Simulation summary

a learned potential, on slabs that it relaxed and DFT didn't run on La3Co4Si2B2Br [No. 119] finished: average surface energy of the equilibrium crystal shape from slabs relaxed with a machine-learned potential rather than DFT = 1.05 J/m^2, Wulff area fraction of the main facet family from slabs relaxed with a machine-learning potential but not with DFT = 52 %, Wulff shape flatness (MLIP-relaxed slabs, no DFT relaxation) = 2.6, Wulff shape elongation (MLIP-relaxed slabs, no DFT relaxation) = 1, Wulff particle sphericity Ψ (surface slabs relaxed by a machine-learning force field, not DFT) = 0.80